We ran r2SCAN on SrCoN (space group P4_2/mmc) and found that its interband contribution to ε_2 at 0.5 eV is 5.7, its interband contribution to ε_2 at 0.75 eV is 7.7, its interband contribution to ε_2 at 1 eV is 14, its interband contribution to ε_2 at 1.25 eV is 9.6, its interband contribution to ε_2 at 1.5 eV is 5.5 and its interband contribution to ε_2 at 2 eV is 13.
When SrMg2PtZn (space group I4mm) is calculated with r2SCAN, the interband contribution to ε_2 at 3 eV is 6.5 and the interband contribution to ε_2 at 5 eV is 2.7.
When Fe2Zn (space group P-3m1) is calculated with r2SCAN, the interband contribution to ε_2 at 3 eV is 13 and the interband contribution to ε_2 at 5 eV is 5.6.